| formula | symmetry | case | functional | result |
|---|---|---|---|---|
| NiAl(110)/ML ZrSe$_2$ | - | - | r2SCAN+rVV10 | unrelaxed work of separation W$_{sep}$ 0.689 J m-2; interlayer distance 2.46 Å; WF of the contact 4.89 eV; sheet-induced vacuum level shift 0.0528 eV |
| tetragonal Zn$_2$SiSe$_4$ | No. 122 | - | HSE06 | calculated density 4.782 g cm⁻³; mean nearest-neighbour distance 2.332 Å; unit cell dimension a 8.825 Å; unit-cell parameter c 8.467 Å; first-shell ⟨d⟩ at the Se site 2.283 Å |
| tetragonal FeON | No. 139 | T = 300 K | r²SCAN | median mean free path (MFP) of heat-conducting phonons 11 nm; median v$_g$ (heat carriers) 3.3 km s⁻¹; median lifetime of heat-carrying phonons 2.9 ps |
| cuprite Cu$_2$O(110) with an orthorhombic TiSi(110) overlayer | - | - | r2SCAN+rVV10 | shortest film–substrate distance 1.79 Å; interfacial dipole shift -0.35 eV |
| Rb2SnI3Br | Immm | - | HSE06 | calculated direct gap E$_g$^dir 1.21 eV; calculated energy gap including spin-orbit interaction 1.05 eV; calculated minimum direct band gap with spin-orbit coupling 1.05 eV |
| rhombohedral OsCoF$_6$ | No. 148 | (11$\bar{2}$0) slab, film thickness 7.8 Å | r2SCAN+rVV10 | surface ionization energy 6.7 eV |
| Zr3SnO8 | P-4m2 | - | HSE06 | calculated direct gap E$_g$^dir 5.39 eV; calculated density 5.11 g cm⁻³; energy relative to competing phases 42 meV atom⁻¹ |
| tetragonal Zn$_4$VTi | No. 123 | - | HSE06 | formation enthalpy -0.1 eV per atom |
| trigonal OsMg$_2$CaH$_8$ | No. 164 | - | r²SCAN | nearest-neighbour Os–H distance 1.69 Å; nearest-neighbour Mg–H distance 1.89 Å; nearest-neighbour Ca–H distance 2.51 Å |
| cubic GeSi$_7$ | No. 215 | - | r²SCAN | average sound velocity v$_m$ 5.46 km s⁻¹; maximum sound velocity over all directions 8.57 km s⁻¹; minimum acoustic velocity v$_{min}$ over all propagation directions 4.35 km s⁻¹; polycrystalline specific acoustic impedance ρv_L 22.4 MRayl; Cahill minimum thermal conductivity κ$_{min}$ at room temperature 1.09 W/(m·K) |
| monoclinic ZnCa$_2$F$_6$ | No. 14 | - | r²SCAN | maximum polar-mode LO frequency ω$_{LO}$ 502 cm⁻¹ |
| Li4Sr3La5O12 | Pm | - | r2SCAN+rVV10 | formation enthalpy -3.1 eV per atom |
| rhombohedral Al$_4$CdP$_4$Se | No. 160 | - | r²SCAN | ordinary index of refraction n$_o$ (E ⊥ c) 2.661; n (E ∥ c) 2.730 |
| monoclinic ZnAg$_3$Mg | No. 15 | - | r²SCAN | bare plasma frequency ω$_{pl}$ 7.86 eV; RMS Fermi velocity 12.4 ×10⁵ m/s; ρλ 10.2 ×10⁻¹⁶ Ω m²; minimum plasma frequency 6.91 eV; maximum Drude plasma frequency 8.59 eV; figure of merit ρλ along the optimal transport axis 8.80 ×10⁻¹⁶ Ω m² |
| Li2HfZrPt2Ga2 | P-4m2 | - | r²SCAN | nearest-neighbour Hf–Pt distance 2.71 Å; nearest-neighbour Pt–Ga distance 2.71 Å; nearest-neighbour Li–Ga distance 2.72 Å; nearest-neighbour Li–Hf distance 2.72 Å; nearest-neighbour Li–Zr distance 2.73 Å |
| rhombohedral C$_6$H$_{18}$B$_3$Cl$_6$N$_3$Si$_3$ | No. 161 | - | r2SCAN+rVV10 | bulk modulus B 10 GPa |
| orthorhombic HfSr$_2$Se$_4$ | No. 55 | - | HSE06 | calculated bandgap energy 1.8 eV |
| hexagonal AlBC | No. 187 | - | r²SCAN | average volume per atom 10 Å3/atom |
| Fe4Pt3Au | I4/mmm | - | r²SCAN | magnetization M 1.7 μB/atom |
| orthorhombic Ga$_2$Ba$_5$Si$_2$ | No. 46 | - | r²SCAN | average volume per atom 37 Å3/atom |
| cubic CrGe | No. 198 | - | r²SCAN | elastic modulus c$_{11}$ 175 GPa; elastic modulus c$_{12}$ 24.5 GPa; elastic modulus c$_{44}$ 67.6 GPa |
| SrCuTe0.233S0.767F | P4/nmm | random alloy | HSE06 | calculated energy gap including spin-orbit interaction 2.70 eV; calculated bandgap bowing coefficient b 0.32 eV |
| hexagonal RuCo$_3$ | No. 187 | (10$\bar{1}$1) slab, top layer Co, then Ru and, on the other side, top layer Co, then Co and Ru | r²SCAN | mean E$_{surf}$ 2.41 J m-2; average isotropic surface stress (positive = tensile) 1.1 N/m |
| monoclinic ThCe$_3$SrBa$_2$RaAs$_8$ | No. 12 | temperature: 600, bands: hse06, carriers: holes, doping: 19 | r2SCAN's bands fitted to HSE06's (with spin-orbit coupling) | band-gap energy of the bands employed, from HSE06 with spin-orbit coupling (SOC) 0.82 eV |
| Zr6PtBi2 | P-62m | - | r²SCAN | absorptive part of the interband relative permittivity at 3 eV 13; absorptive part of the interband relative permittivity at 5 eV 9.9 |
| TiIr$_3$/4H-SiC(0001) stack | - | - | r²SCAN | γ$_{int}$ 1.19 J m-2 |
| YAgS2 | P-421m | - | PET-MAD-S 1.6 (machine-learned potential) | average volume per atom 22 Å3/atom |
| triclinic C$_{28}$H$_{22}$Cl$_2$CuN$_6$O$_2$S$_2$ | No. 2 | - | r2SCAN+rVV10 shifted to the HSE06 gap | n (λ = 589 nm, E at 35° to a) 1.60; RI at 589 nm (vibration direction 30° from b) 1.92; refractive index (589 nm, 31° from c) 2.21 |
| orthorhombic La$_2$LiHO$_3$ | No. 71 | - | r2SCAN shifted to the HSE06 gap | static refractive index n(0) 2.14; optical dielectric constant 4.59; optical constant n at 589 nm 2.20; long-wavelength birefringence 0.111; Δn at 589 nm 0.123; Abbe number V$_d$ 29 |
| cubic Sn$_2$Co | No. 225 | - | r²SCAN | near-Fermi-level density of states (DOS, window half-width ≈ 0.4 eV) 0.552 states/eV per atom; max. Γ phonon freq. (computed cell) 198.5 cm⁻¹ |
| trigonal CoAg$_2$Cs$_3$Cl$_9$ | No. 164 | - | HSE06 | largest unsigned sphere-projected magnetic moment among cobalt sites 2.61 μB |
| orthorhombic Rh$_5$Ti$_2$P | No. 55 | - | r²SCAN | avg. Bader charge (Ti) 1.55 e; avg. Bader charge (Rh) -0.58 e; avg. Bader charge (P) -0.19 e |